DFT results

compound & symmetry & functional & remark & result \\
\hline
Nb2C & Pnma & DFT (r2SCAN) & - & magnetic moment per formula unit 0.00 μB \\
orthorhombic Mn2ScSr4O9 & Fmm2, orthorhombic & DFT (r2SCAN) & another spin order may be lower & total magnetic moment 7.01 μB/formula unit \\
cubic Re3Si4Te3 & Im-3m, cubic & HSEsol & - & magnetic moment 0.00 μB per formula unit \\
monoclinic ReTl2KCl8 & P2/m, monoclinic & r2SCAN+rVV10 & - & magnetic moment per formula unit 2.00 μB \\
orthorhombic Ni3K2Se4 & Fddd, orthorhombic & r2SCAN+rVV10 & - & net magnetic moment 0.00 μB/formula unit \\
UCuP2 & P4/nmm & HISS & another spin order may be lower & magnetic moment per formula unit 2.10 μB \\
rhombohedral SmKSe2 & R-3m, rhombohedral & DFT (LDA) & other calculations of this phase find no net moment & net moment per formula unit 5.0 μB \\
Ba2Sr3Rh9P7 & P-6 & DFT (r2SCAN) & - & magnetic moment 0.00 μB per formula unit \\
rhombohedral CrAl3O6 & R3, rhombohedral & DFT (r2SCAN) & the magnetic order is undecided & total magnetic moment 3.0 μB per formula unit \\
ilmenite BiNaO3 & - & hybrid DFT (HSE06) & - & net moment 0.00 μB/formula unit \\
orthorhombic MnEuB4 & Cmmm, orthorhombic & DFT (r2SCAN) & the magnetic order is undecided & total magnetic moment 0.00 μB per formula unit \\
Zr7C6 & R-3 & DFT-PBEsol & - & total spin moment per formula unit 0.00 μB \\